marcasite-type copper diselenide (101)/orthorhombic PtGeSe(010) interface; r2SCAN+rVV10; shortest nearest-neighbor distance across the interface 2.51 Å; dipole-induced potential shift at the interface -0.37 eV